DFT results

r2SCAN+SOC predicts that Ta incorporated on the Ti sublattice (site 1 of 3) in trigonal Ti10Ga6C (space group #162) (x_Ta = 5%) has an average DOS within approximately ±0.4 eV of the Fermi level of 0.809 states/eV per atom. vdW-DF2 gives Ru2MoAl7Co (space group Cm) an average DOS within approximately ±0.4 eV of the Fermi level of 0.528 states/eV per atom, a spin polarisation near the Fermi level of -30.87 % and a maximum local spin moment of 1.173 μB. HSE06 hybrid DFT gives CoIn4 (space group Pm-3m) an average DOS within approximately ±0.4 eV of the Fermi level of 0.345 states/eV per atom, a G_VRH of 20.12 GPa, a polycrystalline Young's modulus (Hill) of 54.42 GPa, a stiffness matrix element C11 of 140.0 GPa, a stiffness matrix element C12 of 21.91 GPa and a stiffness matrix element C44 of 7.80 GPa. HSE06 hybrid DFT predicts that Sb incorporated on the Te sublattice (site 6 of 6) in trigonal HfMo3Se2Te6 (space group #156) (1/24 substitution) has an average DOS within approximately ±0.4 eV of the Fermi level of 0.153 states/eV per atom. WC predicts that In substituting for Cu in L12 AuCu3 (space group Pm-3m) (16.7% In) has an average DOS within approximately ±0.4 eV of the Fermi level of 0.291 states/eV per atom. r2SCAN meta-GGA predicts that Ni2Si (space group Pnma) (-1% uniaxial strain along [010]) has an average DOS within approximately ±0.4 eV of the Fermi level of 0.386 states/eV per atom, a total energy per atom referenced to zero strain of 0.691 meV per atom and a tension-positive uniaxial stress of -2.448 GPa. SOGGA predicts that monoclinic TiPt2CuAl2 (space group #10) has an average DOS within approximately ±0.4 eV of the Fermi level of 0.451 states/eV per atom. DFT-LDA gives Pb incorporated on the Zr sublattice in monoclinic ZrTi2TaN4 (space group #10) (1/4 substitution) an average DOS within approximately ±0.4 eV of the Fermi level of 0.410 states/eV per atom. r2SCAN+rVV10 gives Li incorporated on the Zn sublattice (next to 3 Pd) in hexagonal Ba4PdCuZn2 (space group #187) (1/8 substitution) an average DOS within approximately ±0.4 eV of the Fermi level of 0.830 states/eV per atom. r2SCAN+rVV10 predicts that hexagonal NbMoSeTe3 (space group #187) (uniaxial [1-100] strain of -1.5%) has an average DOS within approximately ±0.4 eV of the Fermi level of 0.539 states/eV per atom, a total energy per atom referenced to zero strain of 2.031 meV per atom and a tension-positive uniaxial stress of -1.627 GPa. LDA+SOC gives L10 NiFe (space group #123) (remark: not the ground state) an average DOS within approximately ±0.4 eV of the Fermi level of 1.436 states/eV per atom, a maximum local spin moment of 2.108 μB and a max. abs. orbital moment on a single atom of 0.072 μB. In the lab, Fe0.5Ni0.5 (alloy, Fm-3m) shows an ordered moment of 2.54 μB (single crystal, for Fe, 300 K, disordered, neutron scattering). SCAN predicts that a neutral Te interstitial in La8PtAs3Te4 (space group R-3m) (32-atom cell) has an average DOS within approximately ±0.4 eV of the Fermi level of 0.498 states/eV per atom. HSE06 hybrid DFT gives Si incorporated on the Al sublattice (next to 4 Al and 8 Ta) in orthorhombic Ta5Al3 (space group #65) (1/12 substitution) an average DOS within approximately ±0.4 eV of the Fermi level of 0.405 states/eV per atom. N12 predicts that monoclinic SrCo2GeP (space group #8) has an average DOS within approximately ±0.4 eV of the Fermi level of 0.688 states/eV per atom, a spin polarisation near the Fermi level of 11.38 % and a maximum local spin moment of 0.384 μB. HSE06 hybrid DFT predicts that a neutral Cu vacancy in PtPd4Cu4 (space group I4/mmm) (27-atom cell) has an average DOS within approximately ±0.4 eV of the Fermi level of 0.487 states/eV per atom. DFT (PBEsol) gives Cl incorporated on the C sublattice in anti-CdI2-type ditantalum carbide (x_Cl = 11.1%) an average DOS within approximately ±0.4 eV of the Fermi level of 0.364 states/eV per atom.